Simulation summary

| Formula | Symmetry | System | Theory | Remark | Result |
|---|---|---|---|---|---|
| Sr$_3$Au$_4$Al$_2$ | C2/m, No. 12 | - | r2SCAN | - | Au 5d orbital occupancy per atom 9.8; centre of gravity of the occupied Au 5d states with respect to the Fermi energy -4.87 eV; Al 3p orbital occupancy per atom 2.7; centre of gravity of the occupied Al 3p states with respect to the Fermi energy -2.66 eV |
| LaAuGa | P63/mmc | - | SevenNet-l3i5 (machine-learned potential) | - | bulk modulus B$_0$ 65 GPa |
| BaPd$_6$Ge$_4$ | P$\bar{6}$m2, No. 187 | - | r2SCAN | - | lightness in the CIE L*a*b* color space 74; CIELAB red-green coordinate a* 3; colour coordinate b* 0.00; chroma (C*$_{ab}$) 3 |
| Sc15VRu8Pt8 | F-43m | - | r2SCAN | the magnetic order is undecided | magnetic moment per atom 0.00 μB/atom |
| SrBiFeTiO6 | R3 | - | PET-OMat-S (machine-learned potential) | not the ground state | frequency of the lowest Γ-point optical mode (negative values denote imaginary frequencies) 94.32 cm^-1 |
| Hf$_2$Ru$_3$Sb$_2$ | R3m, No. 160 | (01$\bar{1}$5) surface plane, outermost layer Sb, subsurface Ru and Hf, from the bulk band edges | HSE06 | - | surface ionization energy 4.04 eV |
| YNi$_4$Pt$_8$ | I4/mmm, No. 139 | - | r2SCAN | - | magnetic moment per atom 0.43 μB/atom |
| HgRh(SO$_4$)$_2$ | P$\bar{1}$, No. 2 | - | r2SCAN | - | modulus of the Hg atomic spin moment with SO coupling 0.33 Bohr magnetons |
| LaOSe | Cmce | at 300 K | r2SCAN | - | frequency at which the normalised accumulated lattice thermal conductivity for 100 nm crystallites reaches 50% 67 cm^-1; frequency at which the normalised accumulated lattice thermal conductivity for 100 nm crystallites reaches 90% 316 cm^-1 |
| BaMg2MnH8 | P42/mmc | - | r2SCAN shifted to the HSE06 gap | - | refractive index in the long-wavelength limit 1.98; high-frequency dielectric constant 3.94; n at 589 nm 2.05; birefringence in the long-wavelength limit 0.046; birefringence at a wavelength of 589 nm 0.059; energy at which direct absorption first reaches 1 per micrometre 2.89 eV |
| V5P3N | P63/mcm | - | r2SCAN | - | modulus of elasticity in shear 102 GPa; E 262 GPa |
| C24H18Cu2I2N4O3 | C2 | - | r2SCAN+rVV10 shifted to the HSE06 gap | - | refractive index in the long-wavelength limit 1.98; high-frequency dielectric constant 3.92; n at 589 nm 2.11; birefringence in the long-wavelength limit 0.304; birefringence at a wavelength of 589 nm 0.438; energy at which direct absorption first reaches 1 per micrometre 2.45 eV |
| cubic MgPd (110)/cubic Ag$_2$MoO$_4$ (110) stack | - | - | r2SCAN+rVV10 | - | shortest film–substrate distance 2.02 Å; dipole potential step across the interface -0.56 eV |
| Ta$_2$Zr$_2$VN$_5$ | P$\bar{6}$m2, No. 187 | - | PBEsol | - | frequency of the lowest Γ-point optical mode (negative values denote imaginary frequencies) 76.15 cm^-1; phonon-limited basal-plane resistivity at 300 K 26.04 μΩ cm; phonon-limited electrical resistivity ρ$_c$ at 300 K 117.8 μΩ cm; λ$_e$-ph 0.356; average distance an electron travels between collisions at 300 K 5.214 nm |
| tetragonal TiH$_2$ (101)/cubic Cu (111) stack, coincidence cell 2 | - | - | r2SCAN+rVV10 | - | work of separation 2.38 J m⁻²; shortest film–substrate distance 1.71 Å; interfacial contact potential -0.891 eV |
| Ba$_3$Er$_4$O$_9$ | R32, No. 155 | - | r2SCAN | - | C$_{11}$ 203 GPa; C$_{12}$ 88.1 GPa; C$_{13}$ 60.4 GPa; C$_{33}$ 228 GPa; C$_{44}$ 44.3 GPa; C$_{14}$ -5.8 GPa |